Simulation summary

Task: estimate the r²SCAN result for tetragonal CePd6Bi [P4/mmm, no. 123].
Answer: λ_dip (reflectance) 700 nm and R at the reflectance dip 49 %

Task: estimate the r²SCAN result for tetragonal Ca2NbPt3Si4 [P-4m2, no. 115].
Answer: λ_dip (reflectance) 660 nm and R at the reflectance dip 54 %

Task: estimate the r²SCAN result for HfTi2Se [Cmcm].
Answer: λ_dip (reflectance) 480 nm and R at the reflectance dip 47 %

Task: estimate the r²SCAN result for NiRuSi2 [P21].
Answer: λ_dip (reflectance) 720 nm and R at the reflectance dip 42 %